Calculated properties

Within r2SCAN, SnInAu [R-3m, #166] is found to have a volume of the conventional unit cell (hexagonal axes, Z = 6) of 439.4 Å³. GaNiMnTi [F-43m, #216] was studied in r2SCAN, where its volume of the conventional unit cell equals 212.5 Å³ and its number of atoms in the cell equals 16. inverse Heusler SnRuMn2 [F-43m, #216] was studied in r2SCAN, where its unit-cell volume equals 247.0 Å³ and its number of formula units Z equals 4. Within MS-B86bl, Zn6HfMg [P4/mmm, #123] is found to have a unit-cell volume (8 atoms) of 128.5 Å³ and a volume per atom of 16.06 Å³. Bi4SnTe7 [P-3m1] was studied in HSE06+D3, where its unit-cell volume equals 384.5 Å³ and its number of formula units Z equals 1. Y2Pd6B [R-3m] was studied in PBEsol, where its unit-cell volume (hexagonal axes, 27 atoms) equals 425.8 Å³. Within rVV10, aluminum selenide [Cm, #8] is found to have a cell volume (Z = 2) of 238.1 Å³. Within revPBE, Sn3GeO8 [I-42m, #121] is found to have a volume of the unit cell of 280.8 Å³, a number of atoms in the cell of 24 and a volume per atom of 11.70 Å³.